First-principles data

PBE0 run on wurtzite ZnO (space group P63mc), Ag on Zn's site next to Al on Zn's site finished: transition level ε(+/0) measured from the VBM = 1.08 eV
r2SCAN+U run on CuNiMnO4 (space group P4_322, no. 95), (211)-oriented surface finished: surface energy γ = 1.41 J/m^2
r²SCAN run on Sr2In2PAs (space group P-6m2, no. 187), at the lattice parameters of Sr2Au2PAs finished: lowest zone-center optical phonon frequency (negative if imaginary) = -85.10 cm-1
HSE06 run on CaCl2-type platinic oxide, uniaxial [001] strain of -4.5%, laterally clamped finished: calculated min. direct gap = 2.395 eV, strain energy per atom = 38.82 meV atom⁻¹, uniaxial stress σ (positive in tension) = -25.70 GPa
SCAN+rVV10 run on Sc5Ni2Sn (space group Fmmm, no. 69), neutral nickel antisite on the tin site, 32-atom supercell finished: DOS within ~0.4 eV of E_F = 1.114 states/eV per atom
r2SCAN+rVV10 run on MgBeSe2 (space group I-42d, no. 122), (110)-oriented surface finished: surface energy γ = 0.63 J/m^2
r2SCAN shifted to the HSE06 gap run on TbCuW2O8 (space group P-1, no. 2) (remark: 4f levels left out) finished: energy at which direct absorption first reaches 1 per micrometre = 2.81 eV, calculated absorption threshold measured from the band-gap energy = 0.04 eV, energy at which direct absorption first reaches 10 per micrometre = 2.97 eV, 589 nm absorption coefficient due to k-conserving transitions = 0.00 per μm, photovoltaic efficiency limit of a 0.5 μm film from direct optical transitions = 6.8 %
PET-OMAD-S (machine-learned potential) run on Sn7S5Se2 (space group R-3m, no. 166) finished: lowest zone-center optical phonon frequency (negative if imaginary) = 26.47 cm-1
r2SCAN+rVV10 run on C5H6ClN3O3 (space group P21/c) finished: electron density-of-states effective mass = 6.8 m_e, effective DOS N_c (T = 300 K) = 4.4e+20 cm⁻³, ΔE to next CB = 0.00 eV, valence-band hole effective mass = 9.5 m_e, hole density-of-states effective mass = 11 m_e, 300 K effective density of valence-band states N_V = 9.3e+20 cm⁻³
r2SCAN+rVV10 run on Nb2SeS2 (space group C2221) finished: cell volume per atom = 19.1 Å³ per atom
r²SCAN run on Sr3Ni4Ge4 (space group Immm, no. 71) finished: DOS at E_F = 0.55 per eV per atom
r²SCAN run on BaLa2S2F4 (space group I4/mmm, no. 139) finished: theoretical density = 5.34 g/cc, decomposition energy ΔE_d (compound minus competing phases) = 33 meV atom⁻¹, atomization energy per atom = 5.80 eV/atom